According to TM, MnGa2PO8 (Cmmm, #65) (remark: another spin order may be lower) has a net magnetic moment per formula unit of 2.23 μB.
According to DFT (r2SCAN), SrFe2Se6 (P-31m, #162) (remark: another spin order may be lower) has a total magnetic moment of 6.16 μB/formula unit.
At the DFT (r2SCAN) level, GaF (Pbcm) shows a magnetic moment of 0.00 μB/formula unit.
According to r²SCAN+rVV10, HgZn15 (P-6m2, #187) has a total spin moment per formula unit of 0.00 μB.
At the r²SCAN+U level, CaCuW2O8 (P-1, #2) shows a magnetic moment of 0.00 μB per formula unit.
According to WC, CaCuF6 (R-3) (remark: another spin order may be lower) has a magnetic moment per formula unit of 1.00 μB.
At the DFT (r2SCAN) level, NiFeCrS4 (Imma, #74) shows a magnetic moment of 0.00 μB/formula unit.
According to DFT (r2SCAN), Sc3S (Cmcm, #63) has a net moment of 0.00 μB per formula unit.